Simulation summary

| crystal | space group | method | cross-section at the first peak of the O K edge by the Bethe-Salpeter equation [Mb] |
|---|---|---|---|
| tetragonal Sr4Sn3O10 | I4/mmm | the Bethe-Salpeter equation for an X-ray absorption spectrum (on r2SCAN's bands) | 1.79 |